Calculated properties

[r2SCAN+rVV10] Cu2Te3Ti in C222: unit cell volume = 621.8 Å³, number of formula units Z = 4, volume per atom = 25.91 Å³
[rSCAN] CuInNiTi in F-43m: unit cell volume (16 atoms) = 229.4 Å³, volume per atom = 14.34 Å³
[r2SCAN+U+rVV10] Ba2O9V3 in P2_1: unit cell volume = 406.8 Å³, number of formula units Z = 2
[MACE-MPA-0 (machine-learned potential)] Al2CdMgO8Sc2 in Pm: unit cell volume = 162.6 Å³, number of formula units Z = 1
[PET-OMAD-S (machine-learned potential)] PbW3 in Pm-3n: unit cell volume = 136.7 Å³, number of formula units Z = 2
[MACE-MPA-0+D3(BJ) (machine-learned potential)] GaLiO2 in Pna2_1: unit cell volume (Z = 4) = 174.7 Å³, volume per atom = 10.92 Å³
[MACE-MPA-0 (machine-learned potential)] Mg2PdSr in Cmcm: unit cell volume = 411.3 Å³, number of atoms in the cell = 16
[r2SCAN+rVV10] NaAgTe in F-43m: unit cell volume (Z = 4) = 319.4 Å³
[LDA] AgGaSeTe in R3m: unit cell volume (hexagonal axes, 12 atoms) = 292.6 Å³
[HSEsol] CsTlMgSe2 in I-4m2: unit cell volume = 332.3 Å³, number of formula units Z = 2, volume per atom = 33.23 Å³
[GGA-PBEsol] CuAu2 in I4/mmm: unit cell volume = 90.96 Å³, number of formula units Z = 2, volume per atom = 15.16 Å³
[r2SCAN+rVV10] BiS2SbTe in R3m: unit cell volume (hexagonal axes) = 417.8 Å³, number of formula units Z = 3
[GGA-PBEsol] CsPdC2N2Br in I4/mmm: unit cell volume = 688.9 Å³, number of atoms in the cell = 28, volume per atom = 24.60 Å³
[r2SCAN+rVV10] S4Ta in P2/m: unit cell volume (Z = 2) = 223.5 Å³
[HSE] scheelite O4SrW in I4_1/a: unit cell volume (24 atoms) = 355.9 Å³
[GFN1-xTB (tight binding)] MoSSe in P3m1 (remark: doubtful: it relaxed to a cell whose proportions differ from the given one's by over 8%): unit cell volume (12 atoms) = 228.0 Å³